DFT results

La4Si2PO8Cl (P21/m) by r2SCAN => cell volume 519.0 Å³, number of atoms in the cell 32
Bi2Cd (I4/mmm) by LDA => cell volume (Z = 2) 161.9 Å³